{"compound": "AlPtMo6", "space_group": "No. 200", "method": "WC", "DOS near E_F (about ±0.2 eV) [states/eV per atom]": 0.652}
{"compound": "Pt5Fe3", "space_group": "No. 65", "method": "r2SCAN meta-GGA", "ρλ along the worst axis [×10⁻¹⁶ Ω m²]": 23.3}
{"compound": "Sc2CS", "space_group": "P63/mmc", "method": "r2SCAN meta-GGA", "formation energy from the elements [eV atom⁻¹]": -1.54}
{"compound": "P in place of Si at the interface of HfSi2(010) on Si(001)", "system": "1.69×10¹⁴ per cm²", "method": "HSE06 hybrid DFT", "remark": "an idealized interface; the same calculation in r2SCAN failed its lab check", "electron Schottky barrier height [eV]": 0.21, "p-type Schottky barrier height [eV]": 0.95}